Computed values

GGA-PBE run on Cs2TlBiF6 (space group Fm-3m) finished: unit cell volume = 991.2 Å³, number of formula units Z = 4
r²SCAN run on LiSrAlN2 (space group P21/c) finished: unit cell volume = 254.6 Å³, number of formula units Z = 4
r²SCAN run on Cs3NbF8 (space group I-42m) finished: unit cell volume (Z = 2) = 464.2 Å³, volume per atom = 19.34 Å³
r2SCAN+U run on Pr4Ni3O10 (space group I4/mmm) finished: unit cell volume = 404.9 Å³, number of atoms in the cell = 34
GGA-PBEsol run on MgRhGe3 (space group I4mm) finished: unit cell volume (Z = 2) = 180.7 Å³
MACE-MPA-0 (machine-learned potential) run on K2TaF4Cl2 (space group P4/mmm) finished: unit cell volume = 200.5 Å³, number of atoms in the cell = 9
r2SCAN+rVV10 run on Ba2SrIn2O6 (space group I4/mmm) finished: unit cell volume (Z = 2) = 360.6 Å³
r2SCAN+rVV10 run on ZnCr2Te4 (space group Fd-3m) finished: unit cell volume = 1459 Å³, number of formula units Z = 8